DFT results

Within GGA-PBEsol, triclinic Cr2MoNb2N5 (P1) is found to have a unit cell volume of 191.4 Å³ and a number of atoms in the cell of 20.
Within vdW-DF-cx, half-Heusler LuPtBi is found to have a cell volume (Z = 4) of 286.6 Å³.
HgMg3S2Te2 (R3m) was studied in GGA-PBEsol, where its conventional cell volume (hexagonal axes, 24 atoms) equals 671.0 Å³ and its volume per atom equals 27.96 Å³.
tetragonal TiTa2Nb5 (I4/mmm) was studied in PET-OMat-S (machine-learned potential), where its unit cell volume (16 atoms) equals 290.1 Å³.